Ta3Ti2C5 (C2/m) | r2SCAN+rVV10 | density of states within about 0.4 eV of the Fermi level: 0.284 states/eV per atom
TiWTaAl (F-43m), on the lattice of TiWMoAl | PET-OMAD-S (machine-learned potential) | lowest optical phonon at the zone centre (negative if imaginary): 144.2 cm⁻¹
ZnGe4S5 (P3m1) | r2SCAN+rVV10, without spin-orbit coupling, averaged at 300 K | mean hole mass: 0.64 mₑ
PdPt5Sn2 (I4mm), (105)-oriented surface | r2SCAN | surface energy: 1.54 J/m²
MoSSe (P6_3mc), isolated sheet, 1 layer | LDA | cleavage energy: 0.25 J/m²
Mn3PtN antiperovskite | r2SCAN | spin polarisation of the current, negative for the minority spin: 0.0 % | lowest plasma frequency of any direction: 2.40 eV | highest plasma frequency of any direction: 2.40 eV | resistivity times mean free path: 27.7 10⁻¹⁶ Ω m² | resistivity times mean free path, along the best axis: 27.7 10⁻¹⁶ Ω m² | resistivity times mean free path, along the worst axis: 27.7 10⁻¹⁶ Ω m²
NaCuSn4Te5 (I-4) | r2SCAN | volume: 30.5 Å³ per atom
Zr5Ga3 (P6_3/mcm) | r2SCAN | formation energy: -0.58 eV per atom
L10 TaIr | r2SCAN | density: 19.58 g/cm³ | energy above competing phases: -3 meV/atom | cohesive energy: 8.19 eV/atom | states at Fermi level: 0.68 per eV per atom
Bi4S3 (R3m) | r2SCAN+rVV10 | density: 7.12 g/cm³ | energy above competing phases: 192 meV/atom | cohesive energy: 2.91 eV/atom [experiment: Bi4S3 (ikunolite, R-3m): density 7.97 g/cm³ (natural mineral, about 8% of S replaced by Se, X-ray cell)]
LaScAs2 (R-3m) | PBE | volume: 24.9 Å³ per atom
Ba2CdTeO6 (Fm-3m) | a calculation of effective masses (r2SCAN on HSE06's structure, without spin-orbit coupling) | hole mass in the lightest direction: 2.52 mₑ | hole mass in the heaviest direction: 2.52 mₑ | holes' distance to the next band at their edge: 0.00 eV | electrons' least distance to the next band, among the states near their edge: 3.46 eV | holes' least distance to the next band, among the states near their edge: 0.00 eV